First-principles data

With DFT (r2SCAN), we obtain for LiTaO₃ (lithium tantalate) in P1̄ (T/K = 300) a median mean free path (MFP) of heat-conducting phonons of 27 nm, a median velocity of the phonons responsible for heat conduction of 3.0 km s⁻¹ and a median τph (heat carriers) of 9.2 ps.

With DFT (r2SCAN), we obtain for PbSeO₄ (lead selenate) in P2₁/c (T/K = 300) a median mean free path (MFP) of heat-conducting phonons of 6.4 nm, a median velocity of the phonons responsible for heat conduction of 1.5 km s⁻¹ and a median τph (heat carriers) of 3.6 ps.

Calculations on VO(SeO3) in P21/c (at 300 K) with r²SCAN+U yield a median mean free path (MFP) of heat-conducting phonons of 18 nm, a median velocity of the phonons responsible for heat conduction of 3.2 km s⁻¹ and a median τph (heat carriers) of 5.6 ps.

Calculations on RuCa₃NaO₆ in R3̄c (T/K = 300) with DFT (r2SCAN) yield a median mean free path (MFP) of heat-conducting phonons of 23 nm, a median velocity of the phonons responsible for heat conduction of 3.6 km s⁻¹ and a median τph (heat carriers) of 4.9 ps.